DFT results

r2SCAN + spin-orbit coupling run on MgCdCl4 (C2/m) finished: spin-splitting energy ΔE (VB) = 0.00 meV, coefficient α of the SOC-induced valence-band spin splitting = 0.00 eV Å, spin splitting of the conduction band = 0.00 meV, conduction-band spin-splitting coefficient α = 0.00 eV Å
r2SCAN + spin-orbit coupling run on Ca3VN3 (#63) finished: spin-splitting energy ΔE (VB) = 0.00 meV, coefficient α of the SOC-induced valence-band spin splitting = 0.00 eV Å, spin splitting of the conduction band = 0.00 meV, conduction-band spin-splitting coefficient α = 0.00 eV Å
r2SCAN + spin-orbit coupling run on Sr2SbH (P4/nmm) finished: spin-splitting energy ΔE (VB) = 0.00 meV, coefficient α of the SOC-induced valence-band spin splitting = 0.00 eV Å, spin splitting of the conduction band = 0.00 meV, conduction-band spin-splitting coefficient α = 0.00 eV Å
r2SCAN + spin-orbit coupling run on Rb6BiSb (P-6m2) finished: spin-splitting energy ΔE (VB) = 38 meV, coefficient α of the SOC-induced valence-band spin splitting = 0.20 eV Å, spin splitting of the conduction band = 0.00 meV
r2SCAN + spin-orbit coupling run on BaSrNH (R3m) finished: spin-splitting energy ΔE (VB) = 29 meV, spin splitting of the conduction band = 0.00 meV
r2SCAN + spin-orbit coupling run on Ag3PbF7 (#8) finished: spin-splitting energy ΔE (VB) = 9 meV, coefficient α of the SOC-induced valence-band spin splitting = 0.12 eV Å, spin splitting of the conduction band = 0.00 meV, conduction-band spin-splitting coefficient α = 0.09 eV Å
r2SCAN + spin-orbit coupling run on Li6O(AsO4)I (F-43m) finished: spin-splitting energy ΔE (VB) = 28 meV, spin splitting of the conduction band = 0.00 meV
r2SCAN + spin-orbit coupling run on FrBe2(BO3)F2 (#155) finished: spin-splitting energy ΔE (VB) = 16 meV, coefficient α of the SOC-induced valence-band spin splitting = 0.09 eV Å, spin splitting of the conduction band = 0.00 meV